{"formula": "K₂As₃", "sg": "Fmmm, orthorhombic", "xc": "r²SCAN+rVV10", "unit cell volume (40 atoms) [Å³]": 1232}
{"formula": "Y2GaAlN4", "sg": "Cm", "xc": "PET-OMat-S (machine-learned potential)", "cell volume V [Å³]": 237.1, "number of atoms in the cell": 16}
{"formula": "RuCo₂PtSi₈", "sg": "P4/mmm, tetragonal", "xc": "RPBE", "conventional cell volume (Z = 1) [Å³]": 175.0, "volume per atom [Å³]": 14.58}
{"formula": "antifluorite potassium hexachloroplatinate", "xc": "vdW-DF-cx", "unit cell volume (Z = 4) [Å³]": 923.8, "volume per atom [Å³]": 25.66}
{"formula": "Li₂YInSeS₃", "sg": "Pm, monoclinic", "xc": "PBEsol", "unit cell volume (8 atoms) [Å³]": 157.2, "volume per atom [Å³]": 19.65}
{"formula": "AuInCl₄", "sg": "I4̄, tetragonal", "xc": "r²SCAN+rVV10", "unit cell volume (Z = 2) [Å³]": 326.2, "volume per atom [Å³]": 27.18}
{"formula": "PbScF5", "sg": "P4/nmm", "xc": "r²SCAN+rVV10", "volume of the conventional unit cell [Å³]": 182.7, "number of formula units Z": 2}
{"formula": "Lu₄CSeS", "sg": "Imma, orthorhombic", "xc": "PET-MAD-S 1.6 (machine-learned potential)", "cell volume [Å³]": 609.0, "number of formula units Z": 4}
{"formula": "ordered CaI₁.₅Br₀.₅", "sg": "P3̄m1, trigonal", "xc": "PET-MAD-S 1.6 (machine-learned potential)", "volume of the unit cell (6 atoms) [Å³]": 213.4, "volume per atom [Å³]": 35.56}
{"formula": "Tl3SbBr6", "sg": "P42/m", "xc": "r²SCAN+rVV10", "unit-cell volume (Z = 2) [Å³]": 646.8}
{"formula": "Rb2CuTaSe4", "sg": "Fddd", "xc": "r²SCAN+rVV10", "volume of the unit cell [Å³]": 1937, "number of atoms in the cell": 64}
{"formula": "BaLa", "sg": "P-6m2", "xc": "PET-OMat-S (machine-learned potential)", "unit cell volume [Å³]": 94.48, "number of atoms in the cell": 2}
{"formula": "Nb (niobium)", "xc": "OFR2", "unit-cell volume (2 atoms) [Å³]": 35.36}
{"formula": "NbPt3S8", "sg": "C2/m", "xc": "rev-vdW-DF2", "volume of the unit cell [Å³]": 458.6, "number of atoms in the cell": 24}
{"formula": "Ni3TeO6-type Mn₂ScSbO₆", "xc": "r²SCAN+rVV10", "cell volume V (hexagonal axes) [Å³]": 343.5, "number of formula units Z": 3}
{"formula": "SrAl₂O₄ (strontium aluminate)", "sg": "Ama2, orthorhombic", "xc": "r2SCAN", "unit cell volume [Å³]": 385.6, "number of formula units Z": 4, "volume per atom [Å³]": 13.77}
{"formula": "rhombohedral bismuth", "xc": "RPBE", "conventional cell volume (hexagonal axes, 6 atoms) [Å³]": 233.6}
{"formula": "Rb2LaInTe4", "sg": "P2/m", "xc": "PBEsol", "volume of the unit cell [Å³]": 300.7, "number of formula units Z": 1}
{"formula": "ilmenite-type zinc metatitanate", "xc": "rev-vdW-DF2", "cell volume (hexagonal axes, 30 atoms) [Å³]": 312.9}
{"formula": "Nb₆AlBi", "sg": "Pm3̄, cubic", "xc": "PET-OMAD-S (machine-learned potential)", "unit cell volume [Å³]": 143.6, "number of formula units Z": 1}
{"formula": "Be₃Cd₂Zn₂S₇", "sg": "R3m, rhombohedral", "xc": "MACE-MPA-0+D3(BJ) (machine-learned potential)", "unit cell volume (hexagonal axes, Z = 3) [Å³]": 774.5, "volume per atom [Å³]": 18.44}
{"formula": "CePO₄ (cerium phosphate)", "sg": "P2₁/c, monoclinic", "xc": "revPBE+D3", "conventional cell volume [Å³]": 302.9, "number of formula units Z": 4}
{"formula": "InAl₂C", "sg": "C2/m, monoclinic", "xc": "HSE06", "cell volume V [Å³]": 127.4, "number of formula units Z": 2}
{"formula": "Pb2Sn2S3Se", "sg": "R-3m", "xc": "MACE-MPA-0 (machine-learned potential)", "cell volume (hexagonal axes, 24 atoms) [Å³]": 643.9}
{"formula": "Hf₂TiAl₃", "sg": "P6₃/mmc, hexagonal", "xc": "r2SCAN", "unit-cell volume [Å³]": 215.1, "number of atoms in the cell": 12}
{"formula": "SrRu₂Ga₂C", "sg": "P4/mmm, tetragonal", "xc": "r2SCAN", "unit cell volume [Å³]": 96.96, "number of formula units Z": 1, "volume per atom [Å³]": 16.16}
{"formula": "CdSnGe2As4", "sg": "I-4", "xc": "r2SCAN", "volume of the unit cell (16 atoms) [Å³]": 428.0}
{"formula": "Tl2BaSnSe4", "sg": "I-42m", "xc": "r²SCAN+rVV10", "volume of the conventional unit cell [Å³]": 481.1, "number of atoms in the cell": 16}
{"formula": "CoAu₆Al", "sg": "P4/mmm, tetragonal", "xc": "PBEsol", "remark": "not the ground state", "cell volume V (Z = 1) [Å³]": 128.0, "volume per atom [Å³]": 16.01}
{"formula": "Mo₃Si₂", "sg": "P4/mbm, tetragonal", "xc": "LDA", "unit cell volume [Å³]": 138.9, "number of formula units Z": 2, "volume per atom [Å³]": 13.89}
{"formula": "MoWCoNi₂Si₄", "sg": "P1, triclinic", "xc": "SevenNet-l3i5 (machine-learned potential)", "remark": "doubtful: it relaxed to a cell whose proportions differ from the given one's by over 8%", "conventional cell volume (Z = 1) [Å³]": 127.5}
{"formula": "CuSnP", "sg": "P6₃mc, hexagonal", "xc": "r²SCAN+rVV10", "unit-cell volume [Å³]": 119.5, "number of atoms in the cell": 6}